CsSnSe3 [P-1] was studied in GGA-PBEsol, where its unit cell volume (Z = 2) equals 347.9 Å³. SiGe [Cm] was studied in Tersoff (force field), where its unit cell volume equals 340.4 Å³, its number of formula units Z equals 8 and its volume per atom equals 21.27 Å³. YAsO$_{4}$ [Cmcm, no. 63] was studied in r²SCAN, where its conventional cell volume (Z = 4) equals 346.8 Å³. Al$_{2}$Sc$_{5}$ [R$\bar{3}$m, no. 166] was studied in r²SCAN, where its cell volume (hexagonal axes) equals 451.7 Å³ and its number of formula units Z equals 3. Within AM05, CsNaS2 [Imm2] is found to have a volume of the unit cell of 288.0 Å³ and a number of formula units Z of 2. Within r2SCAN+rVV10, KIrS2 [R-3m] is found to have a unit cell volume (hexagonal axes, Z = 3) of 235.9 Å³ and a volume per atom of 19.66 Å³. NbBa$_{2}$O$_{3}$N [Immm, no. 71] was studied in r²SCAN, where its volume of the conventional unit cell (14 atoms) equals 227.6 Å³. quartz (SiO$_{2}$) [P3$_{2}$21, no. 154] was studied in GGA-PBEsol, where its unit cell volume equals 116.1 Å³ and its number of formula units Z equals 3. AlB4As5 [R3m] was studied in HISS, where its unit cell volume (hexagonal axes) equals 452.1 Å³ and its number of atoms in the cell equals 30. IrAlF$_{6}$ [R$\bar{3}$, no. 148] was studied in mBEEF, where its unit-cell volume (hexagonal axes, Z = 3) equals 279.2 Å³. Within PET-OMat-S (machine-learned potential), Sn$_{4}$SiGe$_{3}$ [R3m, no. 160] is found to have a conventional cell volume (hexagonal axes) of 709.8 Å³ and a number of atoms in the cell of 24. Within PET-MAD-S 1.6 (machine-learned potential), ZnBeSi$_{2}$P$_{4}$ [C2, no. 5] is found to have a conventional cell volume of 285.5 Å³ and a number of atoms in the cell of 16.